Calculated properties

When monoclinic BaSrCd2Sb2Br2 (space group #10) is calculated with DFT-PBEsol, the unit cell volume is 521.3 Å³, the number of formula units Z is 2 and the volume per atom is 32.58 Å³.